Calculated properties

the RPA on a reaction (on r2SCAN's orbitals) gives tetragonal Ni2B (space group I4/mcm) (reaction: emptying_B) a mean energy to give off all its B as a solid by the RPA of 0.65 eV per B atom.